Simulation summary

Within r2SCAN meta-GGA, NaHoWO4(SeO4) (space group I-4) is found to have a volume of 12.2 A^3/atom. Ni3Pd intermetallic (space group I4/mmm) was studied in PBEsol+DMFT, where its maximum dynamically screened moment of a d shell in the paramagnetic state equals 0.474 μ_B, its max. d-shell μ_inst equals 1.046 μ_B and its m*/m_band equals 2.701. The (10-10) surface plane of Ni2AgIn2 intermetallic (space group P-3m1) (11.2 Å film) was studied in DFT (PBEsol), where its electronic DOS in a window of about ±0.2 eV centered on the Fermi energy equals 0.589 states/eV per atom. Within strained cells' stresses (r²SCAN+U+rVV10), 2H-barium nickelate (space group P63/mmc) (temperature: 600, bands: hse06, carriers: electrons, doping: 19) is found to have a longitudinal modulus M passed to AMSET of 149 GPa. lead zinc telluride (Pb3Zn2Te5) (space group I-4m2) was studied in DFT (PBEsol), where its frequency of the lowest Γ-point optical mode (negative values denote imaginary frequencies) equals -26.70 cm-1. Within r²SCAN+rVV10, the (001) surface plane of K6ZnBi5 intermetallic (space group Pmmn) (outermost layer 2 Bi, subsurface K) is found to have a surface energy γ of 0.31 J/m^2. Within r2SCAN meta-GGA, Fe2PtAgNi4 intermetallic (space group P4/mmm) is found to have a calculated energy band gap of 0.00 eV. ZrCoZn11 (space group C2/m) was studied in r2SCAN meta-GGA, where its volume equals 14.2 A^3/atom.